First-principles data

Crystal	Space group	Case	Functional	Remark	Surface energy [J/m²]
Zr3SnO8	P-43m	(110) slab	DFT (r2SCAN)	-	1.94
γ-MnSe	-	(11-20) slab, terminated by MnSe over MnSe	DFT (r2SCAN)	-	0.48
Bi3O2Se3	I4/mmm	(100) surface, ending in Bi3O2Se3 over Bi3O2Se3	r²SCAN+rVV10	-	0.63
Mg2Pd2GeTe	P-4m2	(101) surface	r²SCAN+rVV10	-	0.98
Al2CO	I-42d	(110) slab, 6.2 Å thick film	rVV10	doubtful: it includes the strain energy of another functional's geometry	1.89
WRu	P4/mmm	(100) slab	DFT (r2SCAN)	-	2.98
CaCu3Co4O12	Im-3	(100) slab	DFT (r2SCAN)	-	1.37
Na3SbO4	P2/c	(010) slab	r²SCAN+rVV10	-	0.84